Calculated properties

[PBEsol+D3(BJ)] CCl2F2 [Fdd2]: cell volume = 714.9 Å³, number of formula units Z = 8
[PET-OMat-S+D3(BJ) (machine-learned potential)] cubic potassium magnesium nickel fluoride K4MgNi3F12 [#229] (remark: not the ground state): conventional cell volume = 524.7 Å³, number of formula units Z = 2
[r2SCAN] cubic lanthanum phosphide LaP2 [#225]: volume of the unit cell = 319.5 Å³, number of formula units Z = 4
[rev-vdW-DF2] paraelectric SbSI [#62]: cell volume V (12 atoms) = 361.0 Å³